Calculated properties

We ran r2SCAN on a (20-1) slab of Y2GeO5 (#15) (terminated by O over O) and found that its occupied surface-state energy referenced to the valence band top is 0.25 eV, its bulk CBM minus lowest unoccupied surface-state energy is 0.19 eV and its isotropic surface stress f (tensile positive) is 1.6 N/m. We ran r2SCAN on a (001) slab of orthorhombic perovskite BaHfS3 (terminated by 2 S over S) and found that its occupied surface-state energy referenced to the valence band top is 0.38 eV and its isotropic surface stress f (tensile positive) is 0.5 N/m. When a (01-1) slab of MgV4O10 (#2) (terminated by VO over O) is calculated with r2SCAN+U, the occupied surface-state energy referenced to the valence band top is 0.23 eV and the isotropic surface stress f (tensile positive) is -0.3 N/m. When the (110) surface of Ba2TaMoO6 (Fm-3m) (ending in 2 O over Ba2TaMoO2) is calculated with r2SCAN+U, the occupied surface-state energy referenced to the valence band top is 0.35 eV, the bulk CBM minus lowest unoccupied surface-state energy is 0.65 eV and the isotropic surface stress f (tensile positive) is -1.2 N/m.